According to r²SCAN, ScZr3F15 (R-3c) (at 300 K) has a 50% thermal conductivity accumulation frequency at 100 nm grain size of 86 cm-1 and a 90% thermal conductivity accumulation frequency at 100 nm grain size of 242 cm-1.
According to AM05, Sr$_{2}$Y (R$\bar{3}$m, rhombohedral) (on the lattice of Sr2Ca) has a density of electronic states g(E) within roughly 0.2 eV on either side of the Fermi level of 2.378 states/eV per atom and a Fermi-surface average of v$_{F}$ of 1.441 10⁵ m/s.
At the r2SCAN+rVV10 level, Rb$_{2}$KLaCl$_{6}$ (P2$_{1}$/c, monoclinic) shows a shortest La–Cl bond length of 2.78 Å, a shortest K–Cl bond length of 3.03 Å and a shortest Rb–Cl bond length of 3.24 Å.
According to PET-MAD-S 1.6 (machine-learned potential), Rb5CuSbAs (R3m) has a stiffness matrix element C44 of 5.66 GPa and a Voigt-Reuss-Hill Poisson ratio ν$_{VRH}$ of 0.300.
At the r²SCAN level, MgCoP (P4/nmm, tetragonal) shows a compression modulus of 116 GPa.
At the r²SCAN level, La2HgO4 (Pnma) shows a D$_{calc}$ of 7.00 g/cm3, an energy above the convex hull of competing phases of 58 meV/atom and a cohesive energy of 5.58 eV atom⁻¹.
According to r²SCAN, NaAg$_{2}$HCl$_{4}$ (Fmm2, orthorhombic) has a H-site V$_{zz}$ of 0.46 ×10²¹ V/m², a η of the EFG at H of 0.21, an absolute value of eQV_zz/h at the hydrogen nucleus of 0.032 MHz and a highest H NQR frequency of 0.026 MHz.
According to r²SCAN, FeNi (I4$_{1}$/amd, tetragonal) has a Fe 3d PDOS at E$_{F}$ (states/eV/Fe atom) of 0.94 and a Ni 3d PDOS at E$_{F}$ (states/eV/Ni atom) of 0.50.